formula & symmetry & case & theory & remark & result \\
\hline
Sc$_{5}$GaS$_{4}$ & I4/m, No. 87 & - & r2SCAN meta-GGA & - & ρ$_{calc}$ 3.82 g cm⁻³; E$_{compound}$ − E$_{competing}$ phases 17 meV per atom; E$_{coh}$ 5.29 eV per atom; density of states at the Fermi level 0.34 per eV per atom \\
Cu2CdSnSSe3 & Cm & - & r2SCAN meta-GGA & without LO-TO splitting & highest Γ-point phonon frequency 309 1/cm \\
In$_{3}$Al$_{2}$AsSb$_{4}$ & R3m, No. 160 & - & PET-OMat-S (machine-learned potential) & - & mean atomic volume 33 A^3/atom \\
LaAsO4 & I41/a & N on O's site, in the growth that favours it most & r2SCAN with HSE06 band edges & - & midgap formation energy 3.07 eV \\
CdBe$_{4}$Te$_{5}$ & I$\bar{4}$m2, No. 119 & (100) surface, top layer CdBe$_{4}$Te$_{5}$, then CdBe$_{4}$Te$_{5}$, from the bulk band edges & r2SCAN+rVV10 & - & surface ionization potential 5.2 eV \\
Pd4In3Al & R3 & - & r2SCAN meta-GGA & - & theoretical electronic band gap 0.0 eV \\
CsK2TeF & P4/mmm & - & r2SCAN+rVV10 & - & NN K–F separation 2.70 Å; NN Cs–F separation 2.79 Å; NN Cs–Te separation 3.81 Å \\
VNiCuZn & P4mm, No. 99 & - & r2SCAN meta-GGA & - & d(log moment)/d(log volume) 3.84; bulk modulus of elasticity 157 GPa \\